Simulation summary

We ran DFT-r2SCAN on IrNaO₄Rb (space group P1̄) and found that its density is 5.36 g/cm³, its energy above competing phases is -8 meV/atom and its cohesive energy is 4.19 eV/atom.

We ran DFT-PBE on Be₂CaN₂ (space group P3̄m1) and found that its energy of formation is -1.0 eV/atom.